Calculated properties

Within hybrid DFT (HSE06), triclinic AsBrCsF₃ in P1̄ is found to have a calculated band gap of 5.29 eV.